ScInO₃ (space group Cm); SevenNet-l3i5 (machine-learned potential); conventional cell volume: 261.3 Å³; number of formula units Z: 4
Sc₅Al₃N₈ (space group R3̄m); PBEsol; conventional cell volume (hexagonal axes): 485.6 Å³; number of atoms in the cell: 48